First-principles data

V2O3F (Amm2) was studied in r2SCAN+U, where its root-mean-square displacement of V along one axis at 298 K equals 0.061 angstrom, its root-mean-square displacement of O along one axis at 298 K equals 0.074 angstrom and its root-mean-square displacement of F along one axis at 298 K equals 0.084 angstrom. Within r2SCAN meta-GGA, Ca3Sc2(SeO3)6 (R-3c) is found to have a root-mean-square displacement of Ca along one axis at 298 K of 0.099 angstrom, a root-mean-square displacement of Sc along one axis at 298 K of 0.089 angstrom, a root-mean-square displacement of Se along one axis at 298 K of 0.094 angstrom and a root-mean-square displacement of O along one axis at 298 K of 0.110 angstrom. Within r2SCAN+rVV10, monoclinic K2MgZn2Se4 (C2/m, monoclinic) is found to have a root-mean-square displacement of K along one axis at 298 K of 0.142 angstrom, a root-mean-square displacement of Mg along one axis at 298 K of 0.161 angstrom, a root-mean-square displacement of Zn along one axis at 298 K of 0.127 angstrom and a root-mean-square displacement of Se along one axis at 298 K of 0.113 angstrom. orthorhombic ordered Rb0.5Li0.5Cl (Cmcm, orthorhombic) was studied in r2SCAN+rVV10, where its root-mean-square displacement of Rb along one axis at 298 K equals 0.159 angstrom, its root-mean-square displacement of Li along one axis at 298 K equals 0.155 angstrom and its root-mean-square displacement of Cl along one axis at 298 K equals 0.163 angstrom. hexagonal Sb2Si3O9 (P63/m, hexagonal) was studied in r2SCAN+rVV10, where its root-mean-square displacement of Sb along one axis at 298 K equals 0.080 angstrom, its root-mean-square displacement of Si along one axis at 298 K equals 0.074 angstrom and its root-mean-square displacement of O along one axis at 298 K equals 0.108 angstrom. Within r2SCAN+rVV10, orthorhombic (HNO3)(XeF2) (Pnma, orthorhombic) is found to have a root-mean-square displacement of Xe along one axis at 298 K of 0.160 angstrom, a root-mean-square displacement of N along one axis at 298 K of 0.165 angstrom, a root-mean-square displacement of H along one axis at 298 K of 0.213 angstrom, a root-mean-square displacement of O along one axis at 298 K of 0.198 angstrom and a root-mean-square displacement of F along one axis at 298 K of 0.191 angstrom. Within r2SCAN meta-GGA, monoclinic LiInP2O7 (lithium indium diphosphate) (P21, monoclinic) is found to have a root-mean-square displacement of Li along one axis at 298 K of 0.126 angstrom, a root-mean-square displacement of In along one axis at 298 K of 0.077 angstrom, a root-mean-square displacement of P along one axis at 298 K of 0.076 angstrom and a root-mean-square displacement of O along one axis at 298 K of 0.103 angstrom. cubic Ag3Zn4F12 (Im-3, cubic) was studied in r2SCAN meta-GGA, where its root-mean-square displacement of Ag along one axis at 298 K equals 0.122 angstrom, its root-mean-square displacement of Zn along one axis at 298 K equals 0.089 angstrom and its root-mean-square displacement of F along one axis at 298 K equals 0.126 angstrom. Pr3Au3Bi4 (I-43d) was studied in r2SCAN+rVV10, where its root-mean-square displacement of Pr along one axis at 298 K equals 0.092 angstrom, its root-mean-square displacement of Au along one axis at 298 K equals 0.100 angstrom and its root-mean-square displacement of Bi along one axis at 298 K equals 0.087 angstrom. ε-dititanium nitride (P42/mnm, tetragonal) was studied in r2SCAN meta-GGA, where its root-mean-square displacement of Ti along one axis at 298 K equals 0.058 angstrom and its root-mean-square displacement of N along one axis at 298 K equals 0.060 angstrom. Within r2SCAN meta-GGA, orthorhombic K3PO4 (potassium phosphate tribasic) (Pnma, orthorhombic) is found to have a root-mean-square displacement of K along one axis at 298 K of 0.130 angstrom, a root-mean-square displacement of P along one axis at 298 K of 0.093 angstrom and a root-mean-square displacement of O along one axis at 298 K of 0.136 angstrom. monoclinic Sr3MgCoO6 (C2/c, monoclinic) was studied in r2SCAN+U, where its root-mean-square displacement of Sr along one axis at 298 K equals 0.071 angstrom, its root-mean-square displacement of Mg along one axis at 298 K equals 0.074 angstrom, its root-mean-square displacement of Co along one axis at 298 K equals 0.056 angstrom and its root-mean-square displacement of O along one axis at 298 K equals 0.078 angstrom. D022 vanadium trialuminide (I4/mmm, tetragonal) was studied in r2SCAN meta-GGA, where its root-mean-square displacement of V along one axis at 298 K equals 0.056 angstrom and its root-mean-square displacement of Al along one axis at 298 K equals 0.069 angstrom. Within r2SCAN+rVV10, monoclinic Cs2SrCd2Te4 (C2/m, monoclinic) is found to have a root-mean-square displacement of Cs along one axis at 298 K of 0.159 angstrom, a root-mean-square displacement of Sr along one axis at 298 K of 0.125 angstrom, a root-mean-square displacement of Cd along one axis at 298 K of 0.143 angstrom and a root-mean-square displacement of Te along one axis at 298 K of 0.129 angstrom. Within r2SCAN meta-GGA, tetragonal Li2BeSiS4 (I-4, tetragonal) is found to have a root-mean-square displacement of Li along one axis at 298 K of 0.137 angstrom, a root-mean-square displacement of Be along one axis at 298 K of 0.102 angstrom, a root-mean-square displacement of Si along one axis at 298 K of 0.085 angstrom and a root-mean-square displacement of S along one axis at 298 K of 0.097 angstrom. Within r2SCAN+U, orthorhombic MnSc2TeO8 (Cmmm, orthorhombic) is found to have a root-mean-square displacement of Mn along one axis at 298 K of 0.055 angstrom, a root-mean-square displacement of Sc along one axis at 298 K of 0.064 angstrom, a root-mean-square displacement of Te along one axis at 298 K of 0.051 angstrom and a root-mean-square displacement of O along one axis at 298 K of 0.074 angstrom. mazorite (barium orthophosphate) was studied in r2SCAN meta-GGA, where its root-mean-square displacement of Ba along one axis at 298 K equals 0.092 angstrom, its root-mean-square displacement of P along one axis at 298 K equals 0.077 angstrom and its root-mean-square displacement of O along one axis at 298 K equals 0.105 angstrom. Within r2SCAN meta-GGA, cubic MgTiIrGa (F-43m, cubic) is found to have a root-mean-square displacement of Mg along one axis at 298 K of 0.088 angstrom, a root-mean-square displacement of Ti along one axis at 298 K of 0.068 angstrom, a root-mean-square displacement of Ir along one axis at 298 K of 0.067 angstrom and a root-mean-square displacement of Ga along one axis at 298 K of 0.077 angstrom. Within r2SCAN+U, monoclinic FeAs2O6 (C2/m, monoclinic) is found to have a root-mean-square displacement of Fe along one axis at 298 K of 0.073 angstrom, a root-mean-square displacement of As along one axis at 298 K of 0.057 angstrom and a root-mean-square displacement of O along one axis at 298 K of 0.069 angstrom. Within r2SCAN+U, tetragonal Sr2MnO3F (P4/nmm, tetragonal) is found to have a root-mean-square displacement of Sr along one axis at 298 K of 0.078 angstrom, a root-mean-square displacement of Mn along one axis at 298 K of 0.061 angstrom, a root-mean-square displacement of O along one axis at 298 K of 0.087 angstrom and a root-mean-square displacement of F along one axis at 298 K of 0.140 angstrom. BaWO4 (P21/c) was studied in r2SCAN meta-GGA, where its root-mean-square displacement of Ba along one axis at 298 K equals 0.097 angstrom, its root-mean-square displacement of W along one axis at 298 K equals 0.075 angstrom and its root-mean-square displacement of O along one axis at 298 K equals 0.105 angstrom. Within r2SCAN meta-GGA, rhombohedral LiScSe2 (R-3m, rhombohedral) is found to have a root-mean-square displacement of Li along one axis at 298 K of 0.178 angstrom, a root-mean-square displacement of Sc along one axis at 298 K of 0.094 angstrom and a root-mean-square displacement of Se along one axis at 298 K of 0.090 angstrom. orthorhombic RbNa(NH2)2 (Pnma, orthorhombic) was studied in r2SCAN+rVV10, where its root-mean-square displacement of Rb along one axis at 298 K equals 0.159 angstrom, its root-mean-square displacement of Na along one axis at 298 K equals 0.144 angstrom, its root-mean-square displacement of N along one axis at 298 K equals 0.159 angstrom and its root-mean-square displacement of H along one axis at 298 K equals 0.229 angstrom. Within r2SCAN meta-GGA, ε-Cu15Si4 is found to have a root-mean-square displacement of Cu along one axis at 298 K of 0.094 angstrom and a root-mean-square displacement of Si along one axis at 298 K of 0.076 angstrom.